## RbCeAuTe3 in Cmcm
r2SCAN+rVV10 results
average electron effective mass: 43.00 m0

## Rb2GdScS4 in P-3m1
HSE06 hybrid DFT results
calculated minimum direct energy gap: 3.02 eV